LiSrBi [P4/nmm] was studied in PET-OMAD-S (machine-learned potential), where its unit cell volume (6 atoms) equals 170.8 Å³. HfZrTi₂As₂ [Cmmm, no. 65] was studied in DFT (PBEsol), where its unit cell volume equals 408.3 Å³, its number of formula units Z equals 4 and its volume per atom equals 17.01 Å³. Within DFT (r2SCAN), Sr2Rh [I4/mcm] is found to have a unit cell volume of 371.4 Å³ and a number of formula units Z of 4. Within MACE-MPA-0 (machine-learned potential), RbGaGeBrCl5 [P1] is found to have a unit cell volume (9 atoms) of 296.5 Å³.